r2SCAN gives Ni6Pt5 [P1, triclinic] a unit cell volume of 143.2 Å³, a number of formula units Z of 1 and a volume per atom of 13.02 Å³.

MACE-MPA-0 (machine-learned potential) predicts that Zr4NiBi2 [I4/mcm] has a unit cell volume of 649.9 Å³ and a number of formula units Z of 4.